Compound  Symmetry  Theory  ΔH_f [eV/atom]
TaNbW2 intermetallic  No. 225  GGA-PBEsol  -0.1